## (001) Nb4Mo3Ru surface in Pmmm, #47, terminated by NbRu over NbMo
r2SCAN results
electron work function: 4.31 eV

## Y3Cu5 in Cmcm, #63, elements: metals
LDA results
energy cost of the most favourable interchange of two atoms of different species: 1.51 eV